Computed values

With r2SCAN+rVV10, we obtain for C7H5N3OS (P21/c, no. 14) an electron DOS mass m_de of 5.5 m₀, an effective conduction band density of states (300 K) of 3.3e+20 per cm³, an energy separation to the next conduction band of 0.00 eV, a m_h of 5.3 m₀, a density-of-states mass m_d* for holes of 4.5 m₀ and an effective density of states for holes at T = 300 K of 2.4e+20 per cm³.